Computed values

CaTeO₃ (calcium tellurite) (No. 4) / r²SCAN+rVV10 / net magnetic moment per formula unit 0.00 μB
NaPbO(BO₃) (No. 62) / DFT-r2SCAN / total magnetic moment 0.00 μB per formula unit
C₁₂H₁₆CoN₆O₂S₂ (No. 2) / r²SCAN+rVV10 / magnetic moment per formula unit 3.00 μB
Y3Ge4 (Cmcm) / DFT-r2SCAN / total spin moment 0.00 μB per formula unit